Sc₂S₃ [P1̄], chlorine substitutional on sulfur, Wyckoff position 2i (0.35, 0.22, 0.38), at the chemical potential limit that most favours the defect by r²SCAN with HSE06 band edges → E_f(q = +1, EF = E_VBM) -1.38 eV, E_f(q = 0, EF = E_VBM) 0.81 eV
HgCd₃Cl₈ [R3̄m], promethium substitutional on mercury, chemical potentials set by the host's decomposition products by r²SCAN+rVV10 with HSE06 band edges → E_f(q = +1, EF = E_VBM) -1.19 eV, E_f(q = -1, EF = E_VBM) 5.24 eV
IrSiS [P2₁/c], chlorine substitutional on sulfur, at the allowed chemical potentials that minimize its formation energy by r²SCAN with HSE06 band edges (remark: further charges may be stable) → E_f(q = +1, EF = E_VBM) 0.92 eV, E_f(q = 0, EF = E_VBM) 2.69 eV
SrMgNiH₄ [P2₁3], strontium monovacancy, chemical potentials set by the host's decomposition products by r²SCAN with HSE06 band edges → E_f(q = -1, EF = E_VBM) 4.31 eV, E_f(q = -2, EF = E_VBM) 5.47 eV
Ag₆W₃O₈(TeO₃)₄ [C2/c], nitrogen substitutional on oxygen, Wyckoff site 8f, x = 0.23, y = 0.41, z = 0.45, chemical potentials fixed by the decomposition phases by r²SCAN with HSE06 band edges → E_f(q = +1, EF = E_VBM) 4.24 eV, E_f(q = 0, EF = E_VBM) 4.47 eV, E_f(q = -1, EF = E_VBM) 5.43 eV
C₁₂H₁₀Dy₂O₁₆ [P1̄], oxygen monovacancy, 2i site, fractional coordinates 0.02, 0.82, 0.51, in equilibrium with the competing phases the host would decompose into by r²SCAN+rVV10 with HSE06 band edges → E_f(q = +2, EF = E_VBM) -2.53 eV, E_f(q = +1, EF = E_VBM) 0.40 eV, E_f(q = 0, EF = E_VBM) 1.54 eV
TlAgTe [Pnma], hydrogen in an interstitial position, at the allowed chemical potentials that minimize its formation energy by r²SCAN+rVV10 with HSE06 band edges → E_f(q = +1, EF = E_VBM) 1.07 eV, E_f(q = -1, EF = E_VBM) 2.53 eV
C₂H₁₀N₂O₆P₂Zn₂ [P2₁/c], phosphorus monovacancy, chemical potentials set by the host's decomposition products by r²SCAN+rVV10 with HSE06 band edges → E_f(q = -3, EF = E_VBM) 19.51 eV
Sr₂ZnO₃ [Pnma], fluorine substitutional on oxygen, Wyckoff 4c, x = 0.17, y = 0.25, z = 0.77, in the chemical potential limit that most favors the defect by r²SCAN with HSE06 band edges (remark: further charges may be stable) → E_f(q = +1, EF = E_VBM) -2.22 eV, E_f(q = -1, EF = E_VBM) 6.60 eV
MgSeO₃ [Pnma], scandium substitutional on magnesium, at the allowed chemical potentials that minimize its formation energy by r²SCAN with HSE06 band edges → E_f(q = +1, EF = E_VBM) -1.26 eV, E_f(q = 0, EF = E_VBM) 2.69 eV, E_f(q = -1, EF = E_VBM) 5.61 eV
B8 MgTe, lithium in an interstitial position, at the allowed chemical potentials that minimize its formation energy by r²SCAN+rVV10 with HSE06 band edges → E_f(q = +1, EF = E_VBM) -0.67 eV, E_f(q = 0, EF = E_VBM) 0.82 eV
alpha-Ga₄GeO₈, gallium on the germanium site, at the allowed chemical potentials that minimize its formation energy by r²SCAN with HSE06 band edges → E_f(q = +1, EF = E_VBM) 1.77 eV, E_f(q = 0, EF = E_VBM) 1.73 eV, E_f(q = -1, EF = E_VBM) 3.06 eV
Ba₂Si₃O₈ [P2₁/c], nitrogen substitutional on oxygen, at (0.5, 0.65, 0.71), Wyckoff 4e, for the growth condition that minimizes the defect's E_f by r²SCAN with HSE06 band edges → E_f(q = +1, EF = E_VBM) 2.56 eV, E_f(q = 0, EF = E_VBM) 2.61 eV, E_f(q = -1, EF = E_VBM) 4.82 eV
CaIn₂P₂ [P6₃/mmc], phosphorus monovacancy, at the allowed chemical potentials that minimize its formation energy by r²SCAN with HSE06 band edges → E_f(q = +1, EF = E_VBM) 1.43 eV, E_f(q = 0, EF = E_VBM) 1.67 eV, E_f(q = -1, EF = E_VBM) 2.10 eV, E_f(q = -2, EF = E_VBM) 3.01 eV, E_f(q = -3, EF = E_VBM) 4.06 eV
InSiS₃ [C2/m], bromine substitutional on sulfur, Wyckoff position 4i (0.43, 0, 0.74), at the chemical potential limit that most favours the defect by r²SCAN+rVV10 with HSE06 band edges (remark: further charges may be stable) → E_f(q = +1, EF = E_VBM) -0.50 eV, E_f(q = -1, EF = E_VBM) 2.72 eV
1T-HfS₂, chlorine substitutional on sulfur, at the allowed chemical potentials that minimize its formation energy by r²SCAN+rVV10 with HSE06 band edges (remark: further charges may be stable) → E_f(q = +1, EF = E_VBM) -1.33 eV, E_f(q = 0, EF = E_VBM) 0.51 eV
Cd₃ZnTe₄ [P4̄3m], aluminum substitutional on zinc, at the allowed chemical potentials that minimize its formation energy by r²SCAN+rVV10 with HSE06 band edges → E_f(q = +1, EF = E_VBM) -0.96 eV, E_f(q = 0, EF = E_VBM) 0.74 eV
BaMgAsF [P4/nmm], fluorine on the arsenic site, at the allowed chemical potentials that minimize its formation energy by r²SCAN with HSE06 band edges (remark: further charges may be stable) → E_f(q = +2, EF = E_VBM) -0.70 eV, E_f(q = 0, EF = E_VBM) 1.70 eV
alpha-NaFeO2-type SrHfN2 [R-3m], N vacancy, in the growth that favours it most by r²SCAN with HSE06 band edges (remark: further charges may be stable) → E_f(q = +3, EF = E_VBM) -2.53 eV, E_f(q = +2, EF = E_VBM) -1.98 eV
bixbyite Sc₂O₃, tantalum in an interstitial position, at the allowed chemical potentials that minimize its formation energy by r²SCAN with HSE06 band edges → E_f(q = +5, EF = E_VBM) -10.83 eV, E_f(q = +4, EF = E_VBM) -8.29 eV, E_f(q = +3, EF = E_VBM) -5.10 eV, E_f(q = 0, EF = E_VBM) 6.16 eV
wurtzite-stannite Cu₂CdGeS₄ [Pmn2₁], indium substitutional on cadmium, at the allowed chemical potentials that minimize its formation energy by r²SCAN with HSE06 band edges → E_f(q = +1, EF = E_VBM) -0.36 eV, E_f(q = 0, EF = E_VBM) 1.21 eV, E_f(q = -1, EF = E_VBM) 2.89 eV
SrAs₂O₆ [P3̄1m], carbon substitutional on oxygen, at the allowed chemical potentials that minimize its formation energy by r²SCAN with HSE06 band edges (remark: further charges may be stable) → E_f(q = +1, EF = E_VBM) 2.73 eV, E_f(q = 0, EF = E_VBM) 5.67 eV
RbBSe3 [P21/c], Sb on Se's site, site 4e at 0.44 0.68 0.68, in the growth that favours it most by r²SCAN+rVV10 with HSE06 band edges → E_f(q = +1, EF = E_VBM) 1.04 eV, E_f(q = 0, EF = E_VBM) 1.52 eV, E_f(q = -1, EF = E_VBM) 2.44 eV
chalcopyrite CdSnAs₂, arsenic on the tin site, at the allowed chemical potentials that minimize its formation energy by r²SCAN+rVV10 with HSE06 band edges → E_f(q = +1, EF = E_VBM) 0.50 eV, E_f(q = 0, EF = E_VBM) 0.77 eV
Zr₃O₃N₂ [Cmcm], carbon substitutional on nitrogen, at the allowed chemical potentials that minimize its formation energy by r²SCAN with HSE06 band edges (remark: further charges may be stable) → E_f(q = +1, EF = E_VBM) 2.62 eV, E_f(q = 0, EF = E_VBM) 3.66 eV, E_f(q = -1, EF = E_VBM) 5.04 eV
stannite-type Cu₂HgSnTe₄, hydrogen in an interstitial position, at the allowed chemical potentials that minimize its formation energy by r²SCAN+rVV10 with HSE06 band edges → E_f(q = +1, EF = E_VBM) 1.42 eV, E_f(q = 0, EF = E_VBM) 1.79 eV, E_f(q = -1, EF = E_VBM) 2.71 eV
ScInO₃ [R3̄], fluorine substitutional on oxygen, at the allowed chemical potentials that minimize its formation energy by r²SCAN with HSE06 band edges → E_f(q = +1, EF = E_VBM) -2.76 eV, E_f(q = -1, EF = E_VBM) 6.46 eV
B-Ta₂O₅, indium substitutional on tantalum, at the allowed chemical potentials that minimize its formation energy by r²SCAN with HSE06 band edges (remark: further charges may be stable) → E_f(q = 0, EF = E_VBM) 4.43 eV, E_f(q = -1, EF = E_VBM) 5.02 eV, E_f(q = -2, EF = E_VBM) 6.28 eV
Ti₂Ni₂AlBi [I4̄2d], nickel monovacancy, at the allowed chemical potentials that minimize its formation energy by r²SCAN with HSE06 band edges → E_f(q = +4, EF = E_VBM) 1.20 eV, E_f(q = +3, EF = E_VBM) 1.00 eV, E_f(q = +2, EF = E_VBM) 0.99 eV, E_f(q = +1, EF = E_VBM) 1.15 eV, E_f(q = 0, EF = E_VBM) 1.47 eV
C₄H₄CaO₆ [C2/c], chlorine substitutional on oxygen, Wyckoff site 8f, x = 0.1, y = 0.46, z = 0.8, chemical potentials fixed by the decomposition phases by r²SCAN+rVV10 with HSE06 band edges → E_f(q = +1, EF = E_VBM) -0.74 eV, E_f(q = 0, EF = E_VBM) 2.91 eV
LaPdSbO₆ [P312], antimony monovacancy, chemical potentials set by the host's decomposition products by r²SCAN with HSE06 band edges → E_f(q = +2, EF = E_VBM) 4.11 eV, E_f(q = -2, EF = E_VBM) 11.20 eV
Ba₂MgAs₂ [Cmc2₁], cobalt substitutional on magnesium, at the allowed chemical potentials that minimize its formation energy by r²SCAN+rVV10 with HSE06 band edges → E_f(q = +3, EF = E_VBM) 1.85 eV, E_f(q = +2, EF = E_VBM) 1.40 eV, E_f(q = +1, EF = E_VBM) 1.16 eV, E_f(q = 0, EF = E_VBM) 1.23 eV, E_f(q = -1, EF = E_VBM) 2.15 eV, E_f(q = -2, EF = E_VBM) 4.23 eV